Simulation summary

compound; symmetry; system; theory; result
Sc6CO2N3; C2/m; -; r²SCAN; "stiffness coefficient c44 151 GPa; stiffness coefficient c55 151 GPa; stiffness coefficient c66 153 GPa; stiffness coefficient c15 5.0 GPa; stiffness coefficient c25 -3.1 GPa; stiffness coefficient c35 1.5 GPa"
InMg3Co; P4/mmm; -; PET-OMat-S (machine-learned potential); formation energy 0.2 eV per atom
CdIn4P4Se; R3m; +1.2% shear strain between [1-100] and [11-20]; SevenNet-0 (machine-learned potential); lowest zone-centre optic mode frequency (negative when imaginary) 29.61 cm-1
Ba2ICl3; Cm; -; r²SCAN+rVV10; lowest zone-centre optic mode frequency (negative when imaginary) 25.61 cm-1
6H-zinc sulphide; -; Al dopant on a Zn site (AlZn), Wyckoff position 2b at (1/3, 2/3, 0.17), growth conditions that minimize the defect formation energy; r²SCAN with HSE06 band edges; formation energy ΔEf with the Fermi level at the center of the bandgap -0.33 eV
TiO2 (101) (I4_1/amd)/Ca2Ge (011) (Pnma) interface; -; -; r²SCAN+rVV10; "ideal work of separation (W_sep) 1.90 J m-2; shortest film–substrate distance 2.18 Å"
Zn2Hg2SSe3; P3m1; +2.4% biaxial strain in the (0001) plane; r²SCAN; calculated smallest valence-to-conduction band gap at the same k-point 0.286 eV
SnSrS2; Pmn2_1; (110) surface, t_film = 11.7 Å; GGA-PBEsol; surface electron affinity χ 2.7 eV